{"compound": "cesium thallium indium bromide CsTlIn2Br4", "space_group": "P2/m", "method": "r2SCAN", "mean distance from the Br site to its 6 nearest neighbours [Å]": 3.413}